Simulation summary

Mg substituting for Al in monoclinic Al4SnSe7 (aluminum tin selenide) [Pc, No. 7] (under growth conditions most conducive to the defect, on the 2a site at (0.5, 0.07, 0.0)) was studied in r2SCAN+rVV10 with HSE06 band edges, where its formation energy E_f of the defect with charge +1 for a Fermi level at the top of the valence band equals 0.91 eV, its formation energy E_f of the defect with charge 0 for a Fermi level at the top of the valence band equals 1.14 eV and its formation energy E_f of the defect with charge -1 for a Fermi level at the top of the valence band equals 1.87 eV.
Mn substituting for Sr in hexagonal ordered Ba1.5Sr1.5SbN [P6_3/mmc, No. 194] (under the most favorable growth conditions for the defect) was studied in r2SCAN+rVV10 with HSE06 band edges (remark: further charges may be stable), where its formation energy E_f of the defect with charge -2 for a Fermi level at the top of the valence band equals 3.83 eV and its formation energy E_f of the defect with charge -3 for a Fermi level at the top of the valence band equals 5.62 eV.
Mg substituting for Cu in triclinic Cu2WO4 (copper tungsten oxide) [P-1, No. 2] (most favourable growth environment for this defect, position 2i, (x, y, z) = (0.22, 0.7, 0.4)) was studied in r2SCAN with HSE06 band edges (remark: further charges may be stable), where its formation energy E_f of the defect with charge +1 for a Fermi level at the top of the valence band equals 0.28 eV, its formation energy E_f of the defect with charge 0 for a Fermi level at the top of the valence band equals 1.95 eV and its formation energy E_f of the defect with charge -1 for a Fermi level at the top of the valence band equals 4.83 eV.
Within r2SCAN with HSE06 band edges, H in an interstitial position in chalcopyrite ZnSnN2 (under the most favorable growth conditions for the defect) is found to have a formation energy E_f of the defect with charge +1 for a Fermi level at the top of the valence band of -0.46 eV and a formation energy E_f of the defect with charge 0 for a Fermi level at the top of the valence band of 0.71 eV.
Interstitial O in orthorhombic ScTaO4 (scandium tantalum oxide) [Pnc2, No. 30] (under the most favorable growth conditions for the defect) was studied in r2SCAN with HSE06 band edges (remark: further charges may be stable), where its formation energy E_f of the defect with charge +1 for a Fermi level at the top of the valence band equals 1.84 eV, its formation energy E_f of the defect with charge 0 for a Fermi level at the top of the valence band equals 2.91 eV, its formation energy E_f of the defect with charge -1 for a Fermi level at the top of the valence band equals 5.90 eV and its formation energy E_f of the defect with charge -2 for a Fermi level at the top of the valence band equals 8.02 eV.
Within r2SCAN with HSE06 band edges, an O vacancy in rutile GeO2 (under the most favorable growth conditions for the defect) (remark: further charges may be stable) is found to have a formation energy E_f of the defect with charge +2 for a Fermi level at the top of the valence band of -2.64 eV, a formation energy E_f of the defect with charge +1 for a Fermi level at the top of the valence band of -0.13 eV and a formation energy E_f of the defect with charge 0 for a Fermi level at the top of the valence band of 2.31 eV.
Within r2SCAN with HSE06 band edges, F on O's site in Mg3TeO6 [R-3] (site 18f at 0.03 0.2 0.4, in the growth that favours it most) (remark: further charges may be stable) is found to have a formation energy E_f of the defect with charge +1 for a Fermi level at the top of the valence band of -1.94 eV, a formation energy E_f of the defect with charge 0 for a Fermi level at the top of the valence band of 1.90 eV and a formation energy E_f of the defect with charge -1 for a Fermi level at the top of the valence band of 5.74 eV.
C substituting for O in triclinic BaAl2(P2O7)2 [P-1, No. 2] (most favourable growth environment for this defect, position 2i, (x, y, z) = (0.23, 0.64, 0.98)) was studied in r2SCAN with HSE06 band edges, where its formation energy E_f of the defect with charge +2 for a Fermi level at the top of the valence band equals -0.01 eV, its formation energy E_f of the defect with charge +1 for a Fermi level at the top of the valence band equals 1.62 eV, its formation energy E_f of the defect with charge 0 for a Fermi level at the top of the valence band equals 5.26 eV, its formation energy E_f of the defect with charge -1 for a Fermi level at the top of the valence band equals 9.12 eV and its formation energy E_f of the defect with charge -2 for a Fermi level at the top of the valence band equals 15.15 eV.
Within r2SCAN+rVV10 with HSE06 band edges, La substituting for Ca in monoclinic Ca2Sb2S5 [P2_1/c, No. 14] (Wyckoff position 4e (0.33, 0.23, 0.17), at the chemical potential limit most favorable to the defect) (remark: further charges may be stable) is found to have a formation energy E_f of the defect with charge +1 for a Fermi level at the top of the valence band of -0.84 eV and a formation energy E_f of the defect with charge -1 for a Fermi level at the top of the valence band of 3.23 eV.
Within r2SCAN with HSE06 band edges, C substituting for O in rhombohedral SmOF (under the most favorable growth conditions for the defect) (remark: further charges may be stable) is found to have a formation energy E_f of the defect with charge +4 for a Fermi level at the top of the valence band of -7.17 eV, a formation energy E_f of the defect with charge +3 for a Fermi level at the top of the valence band of -4.39 eV, a formation energy E_f of the defect with charge +2 for a Fermi level at the top of the valence band of -2.26 eV, a formation energy E_f of the defect with charge 0 for a Fermi level at the top of the valence band of 3.88 eV and a formation energy E_f of the defect with charge -1 for a Fermi level at the top of the valence band of 7.21 eV.
Cl substituting for O in hexagonal PtO2 (platinum oxide) [P6_3mc, No. 186] (2b: 1/3, 2/3, 0.39, μi fixed by equilibrium with the host's decomposition phases) was studied in r2SCAN+rVV10 with HSE06 band edges (remark: further charges may be stable), where its formation energy E_f of the defect with charge +1 for a Fermi level at the top of the valence band equals 0.98 eV and its formation energy E_f of the defect with charge 0 for a Fermi level at the top of the valence band equals 2.99 eV.
H in an interstitial position in pyrite-type GeN2 (under the most favorable growth conditions for the defect) was studied in r2SCAN with HSE06 band edges, where its formation energy E_f of the defect with charge +1 for a Fermi level at the top of the valence band equals 2.01 eV, its formation energy E_f of the defect with charge 0 for a Fermi level at the top of the valence band equals 3.84 eV and its formation energy E_f of the defect with charge -1 for a Fermi level at the top of the valence band equals 4.89 eV.
Hf substituting for La in rhombohedral LaOF (under the most favorable growth conditions for the defect) was studied in r2SCAN with HSE06 band edges, where its formation energy E_f of the defect with charge +1 for a Fermi level at the top of the valence band equals -3.32 eV.
Si on Ga's site in BiGaTeO6 [P312] (in the growth that favours it most) was studied in r2SCAN with HSE06 band edges, where its formation energy E_f of the defect with charge +1 for a Fermi level at the top of the valence band equals -0.84 eV.
An Ag vacancy in triclinic AgZn3InS5 (silver zinc indium sulfide) [P1, No. 1] (under growth conditions most conducive to the defect, on the 1a site at (0, 0, 0)) was studied in r2SCAN with HSE06 band edges (remark: further charges may be stable), where its formation energy E_f of the defect with charge +1 for a Fermi level at the top of the valence band equals 1.91 eV, its formation energy E_f of the defect with charge 0 for a Fermi level at the top of the valence band equals 1.31 eV and its formation energy E_f of the defect with charge -1 for a Fermi level at the top of the valence band equals 1.58 eV.
Within r2SCAN+rVV10 with HSE06 band edges, a Se-on-As antisite in rhombohedral HgIn4As4Se [R3m, No. 160] (under growth conditions most conducive to the defect, on the 3a site at (0, 0, 0.05)) (remark: Its formation energy is below zero at every Fermi level, so either the crystal takes up this defect in bulk, or a competing phase that would limit it isn't listed) is found to have a formation energy E_f of the defect with charge +1 for a Fermi level at the top of the valence band of -0.51 eV and a formation energy E_f of the defect with charge 0 for a Fermi level at the top of the valence band of -0.21 eV.
A Mo-on-W antisite in orthorhombic ordered W0.5Mo0.5S2 [Cmm2, No. 35] (under the most favorable growth conditions for the defect) was studied in r2SCAN+rVV10 with HSE06 band edges, where its formation energy E_f of the defect with charge 0 for a Fermi level at the top of the valence band equals -0.03 eV.
An In-on-Al antisite in chalcopyrite In0.5Al0.5As (under the most favorable growth conditions for the defect) was studied in r2SCAN+rVV10 with HSE06 band edges, where its formation energy E_f of the defect with charge 0 for a Fermi level at the top of the valence band equals 0.10 eV.
Co substituting for Ca in beta-Ca3N2 (under the most favorable growth conditions for the defect) was studied in r2SCAN with HSE06 band edges, where its formation energy E_f of the defect with charge +3 for a Fermi level at the top of the valence band equals -0.33 eV, its formation energy E_f of the defect with charge +2 for a Fermi level at the top of the valence band equals 0.07 eV, its formation energy E_f of the defect with charge +1 for a Fermi level at the top of the valence band equals 0.70 eV, its formation energy E_f of the defect with charge 0 for a Fermi level at the top of the valence band equals 1.75 eV and its formation energy E_f of the defect with charge -1 for a Fermi level at the top of the valence band equals 3.27 eV.
O substituting for As in monoclinic ordered ZnGeAs0.5P1.5 [C2, No. 5] (under the most favorable growth conditions for the defect) was studied in r2SCAN with HSE06 band edges (remark: further charges may be stable), where its formation energy E_f of the defect with charge +1 for a Fermi level at the top of the valence band equals 1.36 eV, its formation energy E_f of the defect with charge 0 for a Fermi level at the top of the valence band equals 2.14 eV and its formation energy E_f of the defect with charge -1 for a Fermi level at the top of the valence band equals 2.90 eV.
A Zn vacancy in orthorhombic Cd2ZnO3 (cadmium zinc oxide) [Imm2, No. 44] (under the most favorable growth conditions for the defect) was studied in r2SCAN with HSE06 band edges (remark: further charges may be stable), where its formation energy E_f of the defect with charge +4 for a Fermi level at the top of the valence band equals 3.91 eV, its formation energy E_f of the defect with charge +2 for a Fermi level at the top of the valence band equals 3.39 eV, its formation energy E_f of the defect with charge +1 for a Fermi level at the top of the valence band equals 4.02 eV, its formation energy E_f of the defect with charge 0 for a Fermi level at the top of the valence band equals 4.27 eV and its formation energy E_f of the defect with charge -2 for a Fermi level at the top of the valence band equals 6.67 eV.
Within r2SCAN with HSE06 band edges, H in an interstitial position in orthorhombic Sr2Si (under the most favorable growth conditions for the defect) is found to have a formation energy E_f of the defect with charge +1 for a Fermi level at the top of the valence band of 0.26 eV and a formation energy E_f of the defect with charge -1 for a Fermi level at the top of the valence band of 1.30 eV.
Within r2SCAN with HSE06 band edges, Cu substituting for Zn in tetragonal Cs3ZnH5 (cesium zinc hydride) [I4/mcm, No. 140] (in equilibrium with the host's decomposition products) is found to have a formation energy E_f of the defect with charge +2 for a Fermi level at the top of the valence band of 0.88 eV, a formation energy E_f of the defect with charge +1 for a Fermi level at the top of the valence band of 0.10 eV, a formation energy E_f of the defect with charge 0 for a Fermi level at the top of the valence band of 1.48 eV and a formation energy E_f of the defect with charge -1 for a Fermi level at the top of the valence band of 2.94 eV.
Within r2SCAN with HSE06 band edges, an As-on-Mg antisite in orthorhombic Mg2AsN3 [Cmc2_1, No. 36] (in equilibrium with the host's decomposition products) (remark: further charges may be stable) is found to have a formation energy E_f of the defect with charge +3 for a Fermi level at the top of the valence band of -1.16 eV, a formation energy E_f of the defect with charge +2 for a Fermi level at the top of the valence band of 0.20 eV, a formation energy E_f of the defect with charge +1 for a Fermi level at the top of the valence band of 1.37 eV, a formation energy E_f of the defect with charge 0 for a Fermi level at the top of the valence band of 4.47 eV and a formation energy E_f of the defect with charge -1 for a Fermi level at the top of the valence band of 7.64 eV.